DFT results

compound, space group, system, method, result
tetragonal ordered InP0.2As0.8, "I-4m2, tetragonal", (001)-plane biaxial strain: +2.4%, r²SCAN, strain perpendicular to the (001) plane -2.668 %
monolayer ZrS2 on Al(111), -, -, r2SCAN+rVV10, energy per unit area to separate the interface into unrelaxed slabs 0.705 J m-2; interfacial spacing 2.612 angstrom; contact work function 4.048 eV; vacuum-level shift ΔE_vac upon sheet adsorption 1.197 eV
cubic Cu2HfIn (111) surface, "Fm-3m, cubic", -, r²SCAN, γ_surf 1.7 J m-2
Mn3Sb(PO4)4, Cm, -, r2SCAN+U, mean atomic volume 12 Å³ per atom